r2SCAN with HSE06 band edges run on Zn2SiO4 phase III, point defect P_Si finished: (0/1+) charge transition level above the VBM = 4.58 eV, (0/1+) charge transition level below the CBM = 0.12 eV
r2SCAN+rVV10 with HSE06 band edges run on Sr2ZnP2 (Cmc21), point defect Sr_i (remark: further charges may be stable) finished: (1+/2+) charge transition level above the VBM = 1.16 eV, (1+/2+) charge transition level below the CBM = 0.39 eV, (0/1+) charge transition level above the VBM = 1.25 eV, (0/1+) charge transition level below the CBM = 0.29 eV
r2SCAN+rVV10 with HSE06 band edges run on InGeSe (R-3m), point defect Cl_Se finished: (0/1+) charge transition level above the VBM = 0.74 eV, (0/1+) charge transition level below the CBM = 0.01 eV
DFT (r2SCAN) run on monoclinic ZrO2 (P21/c), nearest-neighbor Ti_Zr–N_O pair (remark: N_O–Ti_Zr(+5) may not be converged) finished: (4+/5+) charge transition level above the VBM = 0.30 eV
hybrid DFT (HSE06) run on BaAg2SnSeS3 (P1), point defect V_Ag, site 1a at 0 0 0 finished: (1-/0) charge transition level above the VBM = 0.04 eV, (1-/0) charge transition level below the CBM = 1.17 eV
DD-RSH-CAM run on CaMg3SiN4 (I41/a), N vacancy, site 16f at 0.1 0.42 0.45 (remark: further charges may be stable) finished: (2+/3+) charge transition level above the VBM = 1.06 eV, (2+/3+) charge transition level below the CBM = 3.30 eV, (1+/2+) charge transition level above the VBM = 1.48 eV, (1+/2+) charge transition level below the CBM = 2.87 eV, (0/1+) charge transition level above the VBM = 3.99 eV, (0/1+) charge transition level below the CBM = 0.37 eV
hybrid DFT (HSE06) run on R-Nb2O5, point defect Hf_Nb finished: (1-/2+) charge transition level above the VBM = 1.60 eV, (1-/2+) charge transition level below the CBM = 2.21 eV
DD-RSH-CAM run on Cs2O2 (Immm), point defect F_O (remark: further charges may be stable) finished: (1-/0) charge transition level above the VBM = 3.30 eV, (1-/0) charge transition level below the CBM = 2.01 eV
DFT (r2SCAN) run on alpha-Al2O3 (R-3c), Ti on Al's site next to Zn on Al's site finished: (1+/2+) charge transition level above the VBM = -0.20 eV, (0/1+) charge transition level above the VBM = 0.20 eV, (1-/0) charge transition level above the VBM = 4.16 eV, (2-/1-) charge transition level above the VBM = 6.12 eV
hybrid DFT (HSE06) run on AgHg2InSe4 (Cm), point defect V_In finished: (0/1+) charge transition level above the VBM = 0.23 eV, (0/1+) charge transition level below the CBM = 0.00 eV
hybrid DFT (HSE06) run on strontianite (SrCO3) (Pnma), Li on Sr's site (remark: further charges may be stable) finished: (1-/0) charge transition level above the VBM = 0.78 eV, (1-/0) charge transition level below the CBM = 5.67 eV
hybrid DFT (HSE06) run on BiCuPdSe3 (P212121), interstitial H finished: (0/1+) charge transition level above the VBM = 1.00 eV, (0/1+) charge transition level below the CBM = 0.00 eV
r2SCAN with HSE06 band edges run on BiCuPtS3 (P212121), point defect N_S, site 4a at 0.24 0.13 0.91 finished: (1-/0) charge transition level above the VBM = 0.01 eV, (1-/0) charge transition level below the CBM = 1.26 eV
r2SCAN with HSE06 band edges run on xenotime-type ScAsO4, point defect N_O (remark: further charges may be stable) finished: (2+/3+) charge transition level above the VBM = 1.26 eV, (2+/3+) charge transition level below the CBM = 4.74 eV, (1+/2+) charge transition level above the VBM = 1.52 eV, (1+/2+) charge transition level below the CBM = 4.48 eV, (0/1+) charge transition level above the VBM = 1.71 eV, (0/1+) charge transition level below the CBM = 4.29 eV
DD-RSH-CAM run on Mg3Nb2O8 (Cmce), point defect W_Nb finished: (0/1+) charge transition level above the VBM = 5.26 eV, (0/1+) charge transition level below the CBM = 2.69 eV, (1-/0) charge transition level above the VBM = 6.56 eV, (1-/0) charge transition level below the CBM = 1.39 eV, (2-/1-) charge transition level above the VBM = 6.95 eV, (2-/1-) charge transition level below the CBM = 1.00 eV
DD-RSH-CAM run on low-temperature La2WO6, point defect Nb_W, site 4a at 0.05 0.73 0.82 finished: (2+/3+) charge transition level above the VBM = 1.16 eV, (2+/3+) charge transition level below the CBM = 4.63 eV, (1-/0) charge transition level above the VBM = 1.97 eV, (1-/0) charge transition level below the CBM = 3.82 eV
hybrid DFT (HSE06) run on ZnSnP14 (Pnma), point defect S_P, site 8d at 0.14 0.05 0.12 finished: (0/1+) charge transition level above the VBM = 1.50 eV, (0/1+) charge transition level below the CBM = 0.39 eV, (1-/0) charge transition level above the VBM = 1.51 eV, (1-/0) charge transition level below the CBM = 0.38 eV
hybrid DFT (HSE06) run on Li4WO5 (P-1), point defect Tb_Li, site 2i at 0.07 0.19 0.7 (remark: 4f levels left out) finished: (0/2+) charge transition level above the VBM = 3.85 eV, (0/2+) charge transition level below the CBM = 1.21 eV, (2-/0) charge transition level above the VBM = 4.11 eV, (2-/0) charge transition level below the CBM = 0.95 eV
DD-RSH-CAM run on Sr3GeO5 (P4/ncc), point defect Li_Sr, site 8f at 0.06 0.94 0.25 (remark: further charges may be stable) finished: (1-/0) charge transition level above the VBM = 2.36 eV, (1-/0) charge transition level below the CBM = 3.95 eV
hybrid DFT (HSE06) run on Cu2BeSiSe4 (I-42m), point defect V_Se finished: (1-/0) charge transition level above the VBM = 0.84 eV, (1-/0) charge transition level below the CBM = 0.86 eV, (2-/1-) charge transition level above the VBM = 1.37 eV, (2-/1-) charge transition level below the CBM = 0.34 eV
hybrid DFT (HSE06) run on 2H-SnS2 (P-3m1), point defect Fe_Sn (remark: further charges may be stable) finished: (2+/4+) charge transition level above the VBM = 0.44 eV, (2+/4+) charge transition level below the CBM = 1.96 eV, (0/2+) charge transition level above the VBM = 0.48 eV, (0/2+) charge transition level below the CBM = 1.92 eV, (1-/0) charge transition level above the VBM = 1.37 eV, (1-/0) charge transition level below the CBM = 1.03 eV
hybrid DFT (HSE06) run on BaAl(BO3)F2 (P-62c), point defect Si_Al finished: (1-/1+) charge transition level above the VBM = 6.43 eV, (1-/1+) charge transition level below the CBM = 1.87 eV
DD-RSH-CAM run on kesterite-type Cu2ZnSnS4, point defect V_Cu, site 2c at 0 0.5 0.25 finished: (1-/0) charge transition level above the VBM = 0.06 eV, (1-/0) charge transition level below the CBM = 1.68 eV
hybrid DFT (HSE06) run on Nd(SO4)(OH) (P21/c), point defect Zr_Nd (remark: 4f levels left out) finished: (0/1+) charge transition level above the VBM = 4.84 eV, (0/1+) charge transition level below the CBM = 2.55 eV, (1-/0) charge transition level above the VBM = 6.69 eV, (1-/0) charge transition level below the CBM = 0.70 eV